{"formula": "MgHf3N4", "sg": "Pm-3m", "xc": "r²SCAN", "rms group velocity of electrons at the Fermi energy [10⁵ m/s]": 11.70, "plasma frequency along the a axis [eV]": 6.71, "ħω_p,b [eV]": 6.71, "unscreened plasma frequency along c [eV]": 6.71}
{"formula": "GaPd₃Y₄", "sg": "Pmm2", "xc": "r²SCAN", "rms group velocity of electrons at the Fermi energy [10⁵ m/s]": 3.75, "plasma frequency along the a axis [eV]": 4.04, "ħω_p,b [eV]": 3.28, "unscreened plasma frequency along c [eV]": 2.02}